With DFT (r2SCAN), we obtain for AuCu₃Pd₁₂ (P4/mmm) an average volume of palladium atoms by Bader partitioning of 15.1 Å³, an average volume of copper atoms by Bader partitioning of 11.2 Å³ and an average volume of gold atoms by Bader partitioning of 17.0 Å³.
Calculations on C8H8Br2N2OSTe (P-1) with r2SCAN+rVV10 yield an average volume of bromine atoms by Bader partitioning of 34.5 Å³.